Calculations on InGa3P2As2 (Fmm2, orthorhombic) with SevenNet-0 (machine-learned potential) yield a unit cell volume of 748.5 Å³, a number of formula units Z of 4 and a volume per atom of 23.39 Å³.
With r2SCAN meta-GGA, we obtain for FeCuGa (P4/nmm) a volume of the unit cell of 74.52 Å³, a number of atoms in the cell of 6 and a volume per atom of 12.42 Å³.
Calculations on Au3Al2 (Pnma, orthorhombic) with DFT (PBEsol) yield a cell volume V of 347.7 Å³ and a number of formula units Z of 4.
Calculations on Hf2Pt2AlSb (P-4m2, tetragonal) with r2SCAN meta-GGA yield a cell volume V (Z = 1) of 122.4 Å³.
With r2SCAN meta-GGA, we obtain for CsBa2Ni2H11 (I4/mmm, tetragonal) a conventional cell volume (Z = 2) of 445.1 Å³ and a volume per atom of 13.91 Å³.
With PBE+D3(BJ), we obtain for BiSbSe3 (R3m, rhombohedral) a volume of the conventional unit cell (hexagonal axes) of 408.2 Å³ and a number of atoms in the cell of 15.
With r2SCAN meta-GGA, we obtain for KNaCaSn (P4/nmm, tetragonal) a conventional cell volume of 250.6 Å³ and a number of atoms in the cell of 8.
With r2SCAN meta-GGA, we obtain for HgZnSSe (R3m, rhombohedral) a unit cell volume (hexagonal axes) of 875.2 Å³ and a number of formula units Z of 9.
Calculations on Ta2PdPtGe2 (Pmc2_1, orthorhombic) with DFT (PBEsol) yield a volume of the unit cell of 187.0 Å³ and a number of formula units Z of 2.
Calculations on fluorite-type LaH2 (Fm-3m) with DFT (PBEsol) yield a volume of the conventional unit cell (12 atoms) of 175.2 Å³.
With r2SCAN meta-GGA, we obtain for Mg2Ag2Zn15 (R-3m, rhombohedral) a unit cell volume (hexagonal axes) of 884.1 Å³ and a number of formula units Z of 3.
Calculations on GaS (R-3m) with DFT-LDA yield a unit cell volume (hexagonal axes, Z = 6) of 250.4 Å³.
Calculations on Zr9GeTe15 (P3m1, trigonal) with r2SCAN meta-GGA yield a unit cell volume of 769.8 Å³ and a number of formula units Z of 1.
Calculations on Zr4RhCu (Cmmm, orthorhombic) with HISS yield a unit-cell volume of 231.4 Å³, a number of atoms in the cell of 12 and a volume per atom of 19.28 Å³.
With BEEF-vdW, we obtain for Cs2BaCd2Se4 (C2/m) a cell volume (18 atoms) of 676.5 Å³.
With DFT-LDA, we obtain for GaBAs2 (P-4m2, tetragonal) a volume of the unit cell of 70.04 Å³ and a number of formula units Z of 1.